Task: estimate the r2SCAN meta-GGA result for a random mixed crystal of Cu2ZnSi0.625Ge0.375S4 (No. 31).
Answer: mixing enthalpy 0.8 meV per atom, interaction parameter of mixing Ω_mix 0.028 eV per shared site, mass density 4.18 g cm⁻³ and relative excess volume V^E/V_Vegard 0.0 %

Q: What does r2SCAN meta-GGA give for a random mixed crystal of Ti5Si2.25Ga0.75 (No. 193)?
A: The mixing enthalpy is -2.3 meV per atom, the interaction parameter of mixing Ω_mix is -0.033 eV per shared site, the spin magnetisation per atom is 0.00 μB per atom, the mass density is 4.72 g cm⁻³ and the relative excess volume V^E/V_Vegard is 0.0 %.

Task: estimate the r2SCAN meta-GGA result for a random mixed crystal of La0.75Y0.25PtAl (No. 62).
Answer: mixing enthalpy 8.6 meV per atom, interaction parameter of mixing Ω_mix 0.137 eV per shared site, mass density 9.09 g cm⁻³ and relative excess volume V^E/V_Vegard 0.1 %

Task: estimate the r2SCAN+U result for a random mixed crystal of CaCu3Mn3TiO12 (No. 204).
Answer: mixing enthalpy -1.3 meV per atom, interaction parameter of mixing Ω_mix -0.034 eV per shared site, spin magnetisation per atom 0.30 μB per atom, mass density 5.54 g cm⁻³ and relative excess volume V^E/V_Vegard 0.0 %

Q: What does r2SCAN meta-GGA give for a random mixed crystal of Zn0.5Mg0.5GeP2 (No. 122)?
A: The mixing enthalpy is 11.5 meV per atom, the interaction parameter of mixing Ω_mix is 0.183 eV per shared site, the mass density is 3.55 g cm⁻³ and the relative excess volume V^E/V_Vegard is 0.0 %.

Q: What does r2SCAN+rVV10 give for a random mixed crystal of Ga0.633Au0.367Sb (No. 216)?
A: The mixing enthalpy is 31.3 meV per atom, the interaction parameter of mixing Ω_mix is 0.270 eV per shared site, the mass density is 6.94 g cm⁻³ and the relative excess volume V^E/V_Vegard is 0.0 %.

Task: estimate the r2SCAN meta-GGA result for a random mixed crystal of GaPAs (As fraction 0.893) (No. 186).
Answer: mixing enthalpy 2.3 meV per atom, interaction parameter of mixing Ω_mix 0.049 eV per shared site, mass density 5.17 g cm⁻³ and relative excess volume V^E/V_Vegard 0.0 %

Task: estimate the r2SCAN meta-GGA result for a random alloy of Ca3Ge0.762Sn0.238O (Pm-3m).
Answer: mixing enthalpy 2.1 meV per atom, interaction parameter of mixing Ω_mix 0.057 eV per shared site, mass density 3.45 g cm⁻³ and relative excess volume V^E/V_Vegard 0.0 %